Simulation summary

Compound & Functional & Remark & Highest phonon at Γ with LO-TO splitting [cm⁻¹] \\
\hline
eskolaite (chromium sesquioxide) & r²SCAN & with HSE06's ε∞ & 747 \\